Simulation summary

Task: estimate the DFT (r2SCAN) result for triclinic SrV2O4Se2 (P1, No. 1).
Answer: cell volume 1227 Å³, number of formula units Z 8 and volume per atom 17.04 Å³

Q: What does DFT-LDA give for cubic potassium hexafluoroantimonate (Fm-3m, No. 225)?
A: The cell volume is 702.7 Å³ and the number of formula units Z is 4.